- Ru5Ta4Zn (space group P4/mmm): DFT (r2SCAN) N(E_F) with SOC 0.62 per eV per atom, cohesive energy including spin-orbit coupling 6.62 eV/atom
- ordered NaInTe0.5S1.5 (space group C2): r2SCAN + SOC valence-band spin-splitting energy 10 meV, valence-band spin-splitting constant 0.26 eV Å, magnitude of the conduction-band spin splitting 0.00 meV, conduction-band spin-splitting constant α 0.23 eV Å
- (110) CdSe4Sn3 surface (space group P4/mmm), 5.9 Å film: hybrid DFT (HSE06) surface ionization energy 4.53 eV
- LaPSc (space group P4/nmm): DFT (r2SCAN) saturation magnetisation μ_0M_s 0.16 T, spin polarization at the Fermi level 51 %
- IrK2O7Sm2 (space group R-3c), at 300 K: DFT (r2SCAN) κ_L,a 2.4 W m⁻¹ K⁻¹, κ_L along b 2.4 W m⁻¹ K⁻¹, lattice part of the thermal conductivity along c 3.5 W m⁻¹ K⁻¹
- IrSSi (space group P21): DFT (r2SCAN) (remark: signs depend on the cell's orientation) r22 (electronic contribution) -2.63 pm/V, r61 (electronic contribution) -0.37 pm/V, r12 (electronic contribution) -0.37 pm/V, r43 (electronic contribution) 0.09 pm/V, r63 (electronic contribution) -0.04 pm/V, r32 (electronic contribution) 0.09 pm/V
- C4H7I2NSe2 (space group Cc): SevenNet-l3i5 (machine-learned potential) heat of formation -0.10 eV/atom
- (001) MgO5Te2 surface (space group Pbcn), Te termination above O: DFT (r2SCAN) direction-averaged surface stress (tensile positive) 0.4 N/m
- hexagonal Ru(0001) grown on tetragonal NbAs(001), coincidence cell 2: r2SCAN+rVV10 d_min (film–substrate) 2.52 Å
- LiOSSb (space group Pca21): r2SCAN+rVV10 EFG tensor eigenvalue V_zz for Li 0.31 ×10²¹ V/m², quadrupole asymmetry parameter for lithium 0.10, magnitude of the Li quadrupole coupling constant 0.302 MHz, highest ν_NQR(Li) 0.151 MHz, EFG tensor eigenvalue V_zz for Sb -33.9 ×10²¹ V/m², quadrupole asymmetry parameter for antimony 0.42
- As3Mg2Zn2 (space group C2/m): r2SCAN + SOC valence-band spin-splitting energy 0.00 meV, valence-band spin-splitting constant 0.00 eV Å, magnitude of the conduction-band spin splitting 0.00 meV, conduction-band spin-splitting constant α 0.00 eV Å
- Br3Cl3LiNa5 (space group P1): WC (remark: doubtful: it includes the strain energy of another functional's geometry) enthalpy of mixing ΔH_mix from the P-4m2 end members Li2ClBr and Na2ClBr 3.116 meV per atom
- Gd3Te4 (space group I4/mmm): r2SCAN+rVV10 ρ 6.97 g/cc, formation energy ΔE_cp relative to the most competing phases 23 meV per atom, crystal binding energy relative to isolated atoms 4.87 eV/atom, electronic DOS g(E_F) 0.30 per eV per atom
- O10Sn3Ti2 (space group Cmm2), Rh replacing Ti (RhTi): r2SCAN, against HSE06's band edges depth of the donor charge transition level from the CBM 2.28 eV, acceptor transition level relative to the valence band maximum 1.94 eV, energy separation between the deepest defect level and the nearest band edge 1.65 eV
- H8O8PdSr2 (space group P21/c): DFT (r2SCAN) computed direct gap E_g^dir 2.60 eV
- Al2(SeO3)3 (aluminum selenite) (space group P63/m): DFT (r2SCAN) phonon free energy F_ph(50 K) 78 meV per atom, phonon free energy F_ph(100 K) 77 meV per atom, phonon free energy F_ph(200 K) 69 meV per atom, phonon free energy F_ph(298 K) 54 meV per atom, phonon free energy F_ph(600 K) -24 meV per atom, phonon free energy F_ph(1000 K) -182 meV per atom
- amorphous W70B17Si13: DFT (r2SCAN) (remark: a learned potential made the glass) mass density 15.8 g/cc
- BIn4NP4 (space group Cm): HISS computed energy band gap 0.93 eV
- ITaTe4 (space group P-1), atomically thin sheet, 1 layer: HSE06+D3 cleaving energy 0.24 J m⁻²
- CuGe2Pd3 (space group Ibam): DFT (r2SCAN) unscreened plasma frequency 5.13 eV, r.m.s. Fermi speed 5.74 ×10⁵ m/s, interconnect figure of merit ρλ 11.5 ×10⁻¹⁶ Ω m², minimum plasma energy ħω_p 4.48 eV, ħω_p (max) 5.70 eV, ρλ product along the best axis 10.1 ×10⁻¹⁶ Ω m²
- Ca2IrN2Rh (space group Pmmm): rMS-RPBEl near-Fermi-level density of states (DOS, window half-width ≈ 0.2 eV) 0.381 states/eV per atom
- Heusler Fe2SiTi, In replacing Si (InSi), in the growth that favours it most: r2SCAN with HSE06 band edges formation energy with the Fermi level at midgap 1.62 eV
- C24H20BRb (rubidium tetraphenylborate) (space group I-42m): r2SCAN and r2SCAN+rVV10 (remark: signs depend on the cell's orientation) ionic Pockels tensor component r41^ion -0.15 pm/V, ionic Pockels tensor component r63^ion -0.04 pm/V
- FeHf2Si2 (space group P4/mbm): PET-OMat-S (machine-learned potential) lowest zone-center optical phonon frequency (negative if imaginary) 20.05 cm⁻¹